Simulation summary

| Formula | Space group | System | Functional | Result |
|---|---|---|---|---|
| Pt4MgGa5 | Cm | +1% uniaxial deformation along [001] | r2SCAN meta-GGA | volume 17 Å³ per atom |
| Cs3PS3 | R3m | - | DD-r2SCANH | calculated smallest direct gap 4.349 eV |
| double perovskite LiSm2OsO6 | - | temp. 300 K | r2SCAN meta-GGA | lattice thermal conductivity 3.7 W/(m K); isotopically pure lattice thermal conductivity 3.7 W/(m K); lattice thermal conductivity in 100 nm grains 2.6 W/(m K); lattice thermal diffusivity 1.3 mm²/s; isochoric heat capacity 2.75 MJ/(m³ K); heat capacity weighted anharmonic linewidth percent of frequency 3.2 |
| BaMnO2 | Pna21 | - | HSE06 hybrid DFT | mean altermagnetic splitting in HSE06 0.012 eV |
| Sc5N4 | R-3m | - | r2SCAN meta-GGA | absorption of a small sphere in water (400 to 700 nm) 17 μm²/μm³; absorption of a small sphere in water (700 to 1350 nm) 13 μm²/μm³ |
| K2ThSb2O6 | P-3m1 | - | HSE06 hybrid DFT | calculated least direct gap 4.68 eV; calculated band gap with spin-orbit coupling 4.39 eV; calculated least direct gap with spin-orbit coupling 4.58 eV |
| NaCrW2O8 | P2/c | - | r2SCAN+U and HSE06 | static dielectric constant 13 |
| Sr2RuIrIn4 | Amm2 | - | r2SCAN meta-GGA | colour CIELAB (L*) 78; colour CIELAB (a*) -1; colour CIELAB (b*) 7; colour CIELAB (C*) 7 |